{"compound": "C₁₄H₁₄N₂S₃", "space_group": "#2", "method": "r2SCAN+rVV10", "mean Bader charge (C) [e]": -0.01, "mean Bader charge (H) [e]": 0.09, "mean Bader charge (N) [e]": -0.83, "mean Bader charge (S) [e]": 0.17}
{"compound": "CaHAt₂", "space_group": "#2", "method": "r2SCAN+rVV10", "mean Bader charge (Ca) [e]": 1.50, "mean Bader charge (H) [e]": -0.02, "mean Bader charge (At) [e]": -0.74}